First-principles data

We ran r2SCAN meta-GGA on In5N2PAs2 (space group R3m) ((0001)-plane biaxial strain: +1.6%) and found that its out-of-plane strain normal to (0001) is -1.014 %.
When Hf2In2C (space group R-3m) ((0001)-plane biaxial strain: -1.5%) is calculated with r2SCAN meta-GGA, the out-of-plane strain normal to (0001) is 0.601 %.
When PtMo2Se2Te4 (space group P-6m2) (+1% biaxial strain in the (0001) plane) is calculated with r2SCAN+rVV10, the out-of-plane strain normal to (0001) is -0.816 %.
When GaAl3BAs5 (space group R3m) (-2.25% biaxial strain in the (0001) plane) is calculated with HSE06 hybrid DFT, the out-of-plane strain normal to (0001) is 1.042 %.
When Li2CdSTe (space group P3m1) ((0001)-plane biaxial strain: +3%) is calculated with HSE06 hybrid DFT, the out-of-plane strain normal to (0001) is -2.118 %.
We ran r2SCAN meta-GGA on Ba3Au2Zn2P4 (space group P-3m1) ((0001)-plane biaxial strain: -3%) and found that its out-of-plane strain normal to (0001) is 2.674 %.
When ZnAlPSe (space group R3m) (+0.8% biaxial strain in the (0001) plane) is calculated with r2SCAN meta-GGA, the out-of-plane strain normal to (0001) is -0.412 %.
We ran r2SCAN meta-GGA on InAl4P5 (space group R3m) (+1% biaxial strain in the (0001) plane) and found that its out-of-plane strain normal to (0001) is -0.507 %.